orthorhombic CsLa2AgS4 (131) surface in Cmcm by r2SCAN+rVV10 → γ_surf 0.64 J m-2
monoclinic Ti2Mo2C3 (100) surface in C2/m, top layer a half-occupied layer of C, then TiMo by r2SCAN → γ_surf 3.12 J m-2
orthorhombic Tl5TiF9 (010) surface in Pmc21 by r2SCAN (remark: perhaps lowered by a distortion) → γ_surf 0.19 J m-2
CaF2-type CoSi2 (111) surface, ISPIN = 1 by PBEsol → γ_surf 1.70 J m-2